Compound, Space group, Method, Remark, Formation energy [eV per atom], experiment
Ir6AlSc17O36, "P1, No. 1", r2SCANh, -, -3.04, -
Na2BaMgI6, P21, DFT-r2SCAN, -, -1.56, -
Al2Cr3TaC2, "P3m1, No. 156", DFT-PBEsol, -, -0.27, -
SnY5Te4, "I4/m, No. 87", DFT-r2SCAN, -, -1.46, -
ordered BeSe0.5S0.5, "I-42d, No. 122", DFT-r2SCAN, -, -1.07, -
Nb3CoTe8, "P-6m2, No. 187", r2SCAN+rVV10, -, -0.41, -
Ti4InN2S, P-6m2, PET-OMat-S (machine-learned potential), -, -1.36, -
ScSiSe3, "Cmc21, No. 36", MS-B86bl, doubtful: it includes the strain energy of another functional's geometry, -0.85, -
Zr4MoC5, R-3m, DFT-r2SCAN, -, -0.78, -
MoNbSiC3, "P3m1, No. 156", DFT-PBEsol, -, 0.23, -
YGa3, Pm-3m, DFT-r2SCAN, -, -0.54, -
In2SiF6, "P63mc, No. 186", DFT-r2SCAN, -, -2.74, -
Pt2Ba3Te, "P63/mmc, No. 194", r2SCAN+rVV10, -, -1.14, -
Al3NiTi2, "R-3m, No. 166", DFT-HSE06, -, -0.50, -
ZnPb3STe2Se, "Pm, No. 6", WC, -, -0.38, -
ThBaCl6, "P-6, No. 174", r2SCAN+rVV10, -, -2.75, -
TiGaCs2S4, "Fddd, No. 70", r2SCAN+rVV10, -, -1.38, -
Mg3Al2Si3O12, Ia-3d, MS2, -, -2.94, "formation enthalpy -6285 kJ/mol (pyrope, 298.15 K)"
ordered PbS0.25Se0.5Te0.25, "C2/m, No. 12", DFT-r2SCAN, -, -0.62, -
AuLaSi, "Pmma, No. 51", DFT (LDA), doubtful: it includes the strain energy of another functional's geometry, -0.76, -
PbRuLa, "P4/nmm, No. 129", DFT-PBEsol, -, -0.28, -
KCl3, "R-3m, No. 166", DFT-PBEsol, -, -1.05, -
NpAcYO6, "P-31c, No. 163", DFT-r2SCAN, -, -3.51, -
ordered W0.5Mo0.5S2, "P-6, No. 174", r2SCAN+rVV10, -, -0.94, -
ordered ZrSi0.25Ge0.75, "Pm, No. 6", DFT-PBEsol, -, -0.93, -
ZrK2Cl4Br2, "I4/m, No. 87", DFT (LDA), -, -2.09, -
Ag3RbCs2As2, "R-3m, No. 166", PET-MAD-S 1.6+D3(BJ) (machine-learned potential), -, -0.39, -
V3O, C2/m, DFT-PBEsol, -, -1.07, -
ordered Mg0.5Hg0.5Se, "I-42d, No. 122", DFT-r2SCAN, -, -0.85, -
CeNaRb2F6, "I4/m, No. 87", r2SCAN+U, -, -3.54, -
Pb4CdS5, "Immm, No. 71", DFT-r2SCAN, -, -0.69, -
Ti5RhIr4, P4/mmm, DFT-r2SCAN, -, -0.91, -